Computed values

crystal  space group  system  theory  remark  result
BiY2O2  I4/mmm  single copper impurity atom  r²SCAN  it replaces Bi  heat of solution at saturation 1.26 eV; change of volume -5.6 Å³ per solute atom
Sn5Co4  P2_1/m  -  r²SCAN  -  mean Bader charge (Co) -0.25 e; mean Bader charge (Sn) 0.20 e
Tl3Mn2PaTe6  C2/m  -  r2SCAN+rVV10  -  distance to the next valence band of its spin 0.19 eV
PaInTlBr6  P-31c  -  r2SCAN+rVV10 shifted to the HSE06 gap  -  onset of direct absorption at 1 per μm 4.56 eV; calculated onset above band gap 1.25 eV; onset of direct absorption at 10 per μm 5.09 eV; direct absorption at 589 nm 0.00 per μm; efficiency of an ideal solar cell 0.5 μm thick by direct absorption 0.2 %
Li3HF2  P3m1  -  r²SCAN  -  field gradient Vzz (H) 0.01 ×10²¹ V/m²; field gradient's asymmetry (H) 0.00; quadrupole coupling size (H) 0.0007 MHz; highest NQR line (H) 0.0005 MHz
Ga3IrMg3  C2/m  -  r²SCAN  -  bulk modulus 65 GPa
CrCaGe3  P6_3/mmc  -  r²SCAN  -  sunlight absorbed by an opaque piece 47 %; daylight through a 10 nm film 15 %; width of hyperbolic range 0.00 eV; mean interband ε2 from 800 to 2500 nm 13
Rh3NiB2  Ibam  -  r²SCAN  -  volume 11.3 Å³/atom
Ca4Sr2TeSe5  C2  -  HSE  -  calculated band gap 2.82 eV
Y2CSe  P6_3/mmc  -  r²SCAN  -  mean electron effective mass 0.29 m_e
Zn4Ca3Si4  Immm  -  r²SCAN  -  absorption of a small sphere in water (400 to 700 nm) 8.7 μm²/μm³; absorption of a small sphere in water (700 to 1350 nm) 3.2 μm²/μm³
ZnAu2Ba2  C2/m  biaxial ε_∥ = +1.6%, (001) plane  WC  -  calculated band gap 0.00 eV
L12-ordered Ni3Co  -  -  PBEsol+DMFT  -  calculated band gap 0.00 eV
Mg6HfZr2In3  C2/m  -  SevenNet-0 (machine-learned potential)  -  volume 21.7 Å³/atom
InAgP2Se6  P-31c  conduction-band electrons  r2SCAN + spin-orbit coupling  The undoped crystal's own electrons and holes change the coefficient by 10 μV/K or more up to 10¹⁸ per cm³ at 900 K, and the second set's often at heavier doping and lower temperature too. Those values hang on the gap, and on giving electrons and holes the same relaxation time. r2SCAN usually makes a gap too narrow. HSE06 gives these bands a gap of 1.42 eV  Seebeck coefficient at 300 K (doping 1e+18 per cm³) -302 μV/K; Seebeck coefficient at 300 K (doping 1e+19 per cm³) -127 μV/K; Seebeck coefficient at 300 K (doping 1e+20 per cm³) -36 μV/K
RuGaSbO6  P4_2nm  absolute temperature 600 K  r²SCAN  -  lattice thermal conductivity 13 W/(m K); isotopically pure lattice thermal conductivity 13 W/(m K); lattice thermal conductivity in 100 nm grains 8.7 W/(m K); lattice thermal diffusivity 3.7 mm²/s; isochoric heat capacity 3.51 MJ/(m³ K); heat capacity weighted anharmonic linewidth percent of frequency 1.9